Computed values

rhombohedral antimony triiodide was studied in GGA-PBEsol, where its cell volume V (hexagonal axes) equals 986.2 Å³ and its number of formula units Z equals 6.
Within r²SCAN, rutile SnO2 [P42/mnm] is found to have a unit-cell volume of 72.52 Å³, a number of formula units Z of 2 and a volume per atom of 12.09 Å³.
hexagonal diamond silicon was studied in GGA-PBEsol, where its volume of the unit cell (4 atoms) equals 80.02 Å³.
Within PET-OMat-S (machine-learned potential), HfZrTiN3 [C2/m] is found to have a unit cell volume (Z = 4) of 268.7 Å³ and a volume per atom of 11.20 Å³.